{"compound": "amorphous Co₀.₈₁Zr₀.₁₉ alloy", "method": "r²SCAN", "remark": "a learned potential made the glass", "S_vib at T = 300 K [k_B per atom]": 3.88, "zero point energy EZP [meV atom⁻¹]": 32.8}
{"compound": "CoIrPt₆", "space_group": "I4/mmm, tetragonal", "method": "r²SCAN", "energy above the ground-state hull [meV atom⁻¹]": 25, "cohesive energy [eV atom⁻¹]": 5.80, "N(EF) [per eV per atom]": 0.74, "bare Sommerfeld coefficient [mJ/(mol K²)]": 13.84, "mass per unit volume [g cm⁻³]": 20.05, "DFT+SOC formation energy [eV atom⁻¹]": -0.041}
{"compound": "MnCrSe₄", "space_group": "P2/m, monoclinic", "method": "r2SCAN+rVV10", "energy above the ground-state hull [meV atom⁻¹]": 1, "cohesive energy [eV atom⁻¹]": 3.69, "N(EF) [per eV per atom]": 0.33, "bare Sommerfeld coefficient [mJ/(mol K²)]": 4.62, "mass per unit volume [g cm⁻³]": 5.70}
{"compound": "BaNi2Ge2", "space_group": "I4/mmm", "method": "r²SCAN", "energy above the ground-state hull [meV atom⁻¹]": 32, "cohesive energy [eV atom⁻¹]": 4.31, "N(EF) [per eV per atom]": 0.52, "bare Sommerfeld coefficient [mJ/(mol K²)]": 6.15, "mass per unit volume [g cm⁻³]": 6.54}
{"compound": "Zr₃Fe₂Ir", "space_group": "P4/mmm, tetragonal", "system": "(110)-oriented surface, thickness t = 9.0 Å", "method": "PBEsol+DMFT", "electronic specific-heat coefficient γ [mJ/(mol K²)]": 30.258}
{"compound": "Ni₂RhIr", "space_group": "I4̄m2, tetragonal", "method": "r²SCAN", "energy above the ground-state hull [meV atom⁻¹]": 24, "cohesive energy [eV atom⁻¹]": 5.46, "N(EF) [per eV per atom]": 1.12, "bare Sommerfeld coefficient [mJ/(mol K²)]": 10.56, "mass per unit volume [g cm⁻³]": 13.95, "DFT+SOC formation energy [eV atom⁻¹]": 0.000}
{"compound": "Mg2NiNb2O8", "space_group": "C2/c", "method": "r2SCAN+U", "constant-volume heat capacity (Cv, 50 K) [J/(mol K)]": 22, "constant-volume heat capacity (Cv, 100 K) [J/(mol K)]": 82, "constant-volume heat capacity (Cv, 200 K) [J/(mol K)]": 185, "constant-volume heat capacity (Cv, 298 K) [J/(mol K)]": 240, "constant-volume heat capacity (Cv, 600 K) [J/(mol K)]": 298, "constant-volume heat capacity (Cv, 1000 K) [J/(mol K)]": 315}
{"compound": "Y₁₃Sc₃", "space_group": "Amm2, orthorhombic", "method": "r²SCAN", "energy above the ground-state hull [meV atom⁻¹]": 27, "cohesive energy [eV atom⁻¹]": 4.08, "N(EF) [per eV per atom]": 0.86, "bare Sommerfeld coefficient [mJ/(mol K²)]": 32.3, "mass per unit volume [g cm⁻³]": 4.18}
{"compound": "Fe4ZnGa3", "space_group": "R-3m", "method": "PBEsol+DMFT", "electronic specific-heat coefficient γ [mJ/(mol K²)]": 106.24}
{"compound": "Ba₂Pt₄Sn₃Bi", "space_group": "P4̄m2, tetragonal", "method": "r²SCAN", "energy above the ground-state hull [meV atom⁻¹]": 21, "cohesive energy [eV atom⁻¹]": 4.70, "N(EF) [per eV per atom]": 0.53, "bare Sommerfeld coefficient [mJ/(mol K²)]": 12.4, "mass per unit volume [g cm⁻³]": 10.82, "DFT+SOC formation energy [eV atom⁻¹]": -0.764}
{"compound": "BaCo(SeO₃)₂", "space_group": "Pnma, orthorhombic", "method": "r2SCAN+U", "constant-volume heat capacity (Cv, 50 K) [J/(mol K)]": 49, "constant-volume heat capacity (Cv, 100 K) [J/(mol K)]": 104, "constant-volume heat capacity (Cv, 200 K) [J/(mol K)]": 164, "constant-volume heat capacity (Cv, 298 K) [J/(mol K)]": 195, "constant-volume heat capacity (Cv, 600 K) [J/(mol K)]": 232, "constant-volume heat capacity (Cv, 1000 K) [J/(mol K)]": 242}
{"compound": "BaAl₄Sb₂O₁₂", "space_group": "I4/m, tetragonal", "method": "r²SCAN", "average atomic volume at 300 K [A^3/atom]": 11.40, "density ρ at T = 300 K [g cm⁻³]": 5.22, "bulk modulus K0 in the static approximation [GPa]": 162, "inverse compressibility at 0 K [GPa]": 157, "inverse compressibility at 300 K [GPa]": 156, "constant-pressure heat capacity at 300 K [J/(mol K)]": 329}
{"compound": "MnCo₃Zn", "space_group": "Cmcm, orthorhombic", "method": "r²SCAN", "energy above the ground-state hull [meV atom⁻¹]": 68, "cohesive energy [eV atom⁻¹]": 3.82, "N(EF) [per eV per atom]": 0.64, "bare Sommerfeld coefficient [mJ/(mol K²)]": 7.60, "mass per unit volume [g cm⁻³]": 8.45}
{"compound": "TiRh₂P₁₂", "space_group": "C2/c, monoclinic", "method": "r²SCAN", "cohesive energy [eV atom⁻¹]": 4.25, "N(EF) [per eV per atom]": 0.15, "bare Sommerfeld coefficient [mJ/(mol K²)]": 5.2, "mass per unit volume [g cm⁻³]": 4.39}
{"compound": "La₇Pd₃", "space_group": "P6₃mc, hexagonal", "method": "r²SCAN", "vibrational entropy at 50 K [J/(mol K)]": 120, "vibrational entropy at 100 K [J/(mol K)]": 259, "vibrational entropy at 200 K [J/(mol K)]": 422, "vibrational entropy at 298 K [J/(mol K)]": 520, "vibrational entropy at 600 K [J/(mol K)]": 693, "vibrational entropy at 1000 K [J/(mol K)]": 820}
{"compound": "a-C-H (49 at.% H, balance C, 2.168 g/cc)", "method": "r2SCAN+rVV10", "remark": "a learned potential made the glass; the glass is under strong stress", "S_vib at T = 300 K [k_B per atom]": 0.446, "zero point energy EZP [meV atom⁻¹]": 251}
{"compound": "Sc₃Zr₃RhTe₂", "space_group": "P6̄2m, hexagonal", "method": "r²SCAN", "energy above the ground-state hull [meV atom⁻¹]": 34, "cohesive energy [eV atom⁻¹]": 5.15, "N(EF) [per eV per atom]": 0.66, "bare Sommerfeld coefficient [mJ/(mol K²)]": 14.13, "mass per unit volume [g cm⁻³]": 6.43, "DFT+SOC formation energy [eV atom⁻¹]": -0.797}
{"compound": "Gd2Ge2O7", "space_group": "Fd-3m", "method": "r²SCAN", "constant-volume heat capacity (Cv, 50 K) [J/(mol K)]": 29, "constant-volume heat capacity (Cv, 100 K) [J/(mol K)]": 77, "constant-volume heat capacity (Cv, 200 K) [J/(mol K)]": 161, "constant-volume heat capacity (Cv, 298 K) [J/(mol K)]": 207, "constant-volume heat capacity (Cv, 600 K) [J/(mol K)]": 254, "constant-volume heat capacity (Cv, 1000 K) [J/(mol K)]": 266}
{"compound": "a-Ge₀.₃₂Te₀.₃₅S₀.₃₃", "method": "r2SCAN+rVV10", "remark": "a learned potential made the glass", "S_vib at T = 300 K [k_B per atom]": 4.69, "zero point energy EZP [meV atom⁻¹]": 30.8}
{"compound": "VNi₆Al", "space_group": "P4/mmm, tetragonal", "method": "r²SCAN", "energy above the ground-state hull [meV atom⁻¹]": 0.0, "cohesive energy [eV atom⁻¹]": 4.87, "N(EF) [per eV per atom]": 0.15, "bare Sommerfeld coefficient [mJ/(mol K²)]": 2.80, "mass per unit volume [g cm⁻³]": 8.21}
{"compound": "CuNiMnTe₃", "space_group": "P2₁/m, monoclinic", "method": "r2SCAN+rVV10", "energy above the ground-state hull [meV atom⁻¹]": 39, "cohesive energy [eV atom⁻¹]": 3.61, "N(EF) [per eV per atom]": 0.43, "bare Sommerfeld coefficient [mJ/(mol K²)]": 6.06, "mass per unit volume [g cm⁻³]": 6.79, "DFT+SOC formation energy [eV atom⁻¹]": -0.269}
{"compound": "SrMgCuGe2", "space_group": "I-4m2", "method": "r²SCAN", "energy above the ground-state hull [meV atom⁻¹]": 34, "cohesive energy [eV atom⁻¹]": 3.48, "N(EF) [per eV per atom]": 0.23, "bare Sommerfeld coefficient [mJ/(mol K²)]": 2.70, "mass per unit volume [g cm⁻³]": 5.17}
{"compound": "Ta₂Co₂Pd", "space_group": "P4/mbm, tetragonal", "method": "r²SCAN", "energy above the ground-state hull [meV atom⁻¹]": 57, "cohesive energy [eV atom⁻¹]": 6.10, "N(EF) [per eV per atom]": 0.42, "bare Sommerfeld coefficient [mJ/(mol K²)]": 4.90, "mass per unit volume [g cm⁻³]": 13.76, "DFT+SOC formation energy [eV atom⁻¹]": -0.215}
{"compound": "ZrTeS", "space_group": "R3m, rhombohedral", "method": "r2SCAN+rVV10", "energy above the ground-state hull [meV atom⁻¹]": 15, "cohesive energy [eV atom⁻¹]": 5.27, "N(EF) [per eV per atom]": 0.06, "bare Sommerfeld coefficient [mJ/(mol K²)]": 0.45, "mass per unit volume [g cm⁻³]": 5.05, "DFT+SOC formation energy [eV atom⁻¹]": -1.409}
{"compound": "HfAs₂", "space_group": "Pnma, orthorhombic", "method": "r²SCAN", "energy above the ground-state hull [meV atom⁻¹]": 0.0, "cohesive energy [eV atom⁻¹]": 4.88, "N(EF) [per eV per atom]": 0.09, "bare Sommerfeld coefficient [mJ/(mol K²)]": 0.63, "mass per unit volume [g cm⁻³]": 9.66, "DFT+SOC formation energy [eV atom⁻¹]": -0.839}
{"compound": "La₃Pd₄Zn₂", "space_group": "C2/m, monoclinic", "method": "r²SCAN", "energy above the ground-state hull [meV atom⁻¹]": 11, "cohesive energy [eV atom⁻¹]": 4.23, "N(EF) [per eV per atom]": 0.62, "bare Sommerfeld coefficient [mJ/(mol K²)]": 13.14, "mass per unit volume [g cm⁻³]": 8.10}
{"compound": "TaCo6Al", "space_group": "P4/mmm", "method": "PBEsol+DMFT", "electronic specific-heat coefficient γ [mJ/(mol K²)]": 56.104}
{"compound": "Zr₆AuBi₂", "space_group": "P6̄2m, hexagonal", "method": "r²SCAN", "energy above the ground-state hull [meV atom⁻¹]": 0.0, "cohesive energy [eV atom⁻¹]": 5.14, "N(EF) [per eV per atom]": 0.63, "bare Sommerfeld coefficient [mJ/(mol K²)]": 13.23, "mass per unit volume [g cm⁻³]": 9.29, "DFT+SOC formation energy [eV atom⁻¹]": -0.456}
{"compound": "amorphous Fe₀.₇₈Co₀.₁₂Zr₀.₁ alloy", "method": "r²SCAN", "remark": "a learned potential made the glass; some cells are partly ordered", "S_vib at T = 300 K [k_B per atom]": 3.64, "zero point energy EZP [meV atom⁻¹]": 35.5}
{"compound": "La₅BiS₄", "space_group": "C2/m, monoclinic", "method": "r2SCAN+rVV10", "energy above the ground-state hull [meV atom⁻¹]": 59, "cohesive energy [eV atom⁻¹]": 5.77, "N(EF) [per eV per atom]": 0.53, "bare Sommerfeld coefficient [mJ/(mol K²)]": 12.5, "mass per unit volume [g cm⁻³]": 6.27, "DFT+SOC formation energy [eV atom⁻¹]": -2.174}
{"compound": "BaAg₃As₂", "space_group": "C2/m, monoclinic", "method": "r²SCAN", "energy above the ground-state hull [meV atom⁻¹]": 20, "cohesive energy [eV atom⁻¹]": 3.21, "N(EF) [per eV per atom]": 0.22, "bare Sommerfeld coefficient [mJ/(mol K²)]": 3.12, "mass per unit volume [g cm⁻³]": 7.44}
{"compound": "amorphous Cu64La23Ti13", "method": "r²SCAN", "remark": "a learned potential made the glass", "N(EF) [per eV per atom]": 0.73, "bare Sommerfeld coefficient [×10⁻⁴ k_B/K per atom]": 2.0}